At the r2SCAN meta-GGA level, PtPd2Ru (No. 99) shows an energy above hull (E_hull) of 62 meV atom⁻¹, a cohesive energy E_c of 5.01 eV per atom, a N(E_F) of 1.14 per eV per atom, a bare electronic specific heat coefficient γ of 10.76 mJ/(mol K²), a density of 14.45 g/cm³ and a heat of formation with spin-orbit effects included of 0.037 eV per atom.

At the a learned potential, harmonic, on a structure that the potential relaxed and DFT didn't level, TiBiF7 (No. 4) shows a MLIP ratio of the top to the bottom of the first phonon gap (1 if gapless) of 1, a zero-point energy from a machine-learned potential of 50.4 meV atom⁻¹ and a S_vib (298 K, MLIP) of 238.5 J/(mol K).

According to PBEsol+DMFT, Al3IrNiPt (No. 99) has an electronic specific heat coefficient C_el/T of 4.278 mJ/(mol K²).

At the r²SCAN+rVV10 level, Ca3Pa2PuAs6 (C2/m) shows an energy above hull (E_hull) of 15 meV atom⁻¹, a cohesive energy E_c of 4.93 eV per atom, a N(E_F) of 0.57 per eV per atom, a bare electronic specific heat coefficient γ of 16.2 mJ/(mol K²), a density of 6.87 g/cm³ and a heat of formation with spin-orbit effects included of -1.411 eV per atom.

At the PBEsol+DMFT level, Ti2Zr4BSb2 (No. 38) shows an electronic specific heat coefficient C_el/T of 7.569 mJ/(mol K²).

At the r2SCAN meta-GGA level, Mg4ScCa3 (No. 123) shows an energy above hull (E_hull) of 44 meV atom⁻¹, a cohesive energy E_c of 2.19 eV per atom, a N(E_F) of 0.78 per eV per atom, a bare electronic specific heat coefficient γ of 14.64 mJ/(mol K²) and a density of 1.87 g/cm³.

According to r2SCAN meta-GGA, Ni5Co3 (No. 25) has an energy above hull (E_hull) of 33 meV atom⁻¹, a cohesive energy E_c of 4.67 eV per atom, a N(E_F) of 1.13 per eV per atom, a bare electronic specific heat coefficient γ of 21.20 mJ/(mol K²) and a density of 9.23 g/cm³.

According to PBEsol+DMFT, RuV3N (No. 221) has an electronic specific heat coefficient C_el/T of 12.140 mJ/(mol K²).